First-principles data

V3Pd2 in I4/mmm
functional: PET-MAD-S 1.6 (machine-learned potential)
highest zone-centre vibration of the computed cell: 329.3 cm⁻¹